| compound | symmetry | functional | result |
|---|---|---|---|
| SrI₂ | #58 | r2SCAN+rVV10 | cell volume 276.8 Å³; number of atoms in the cell 6 |
| VSnO₂ | #166 | r2SCAN | unit-cell volume (hexagonal axes, 12 atoms) 162.1 Å³ |
| AgScAu₂Si₂ | #38 | HSE06 | cell volume (12 atoms) 210.6 Å³ |
| La₂Zn₆Ge₃ | #189 | r2SCAN | cell volume V (Z = 1) 210.9 Å³; volume per atom 19.17 Å³ |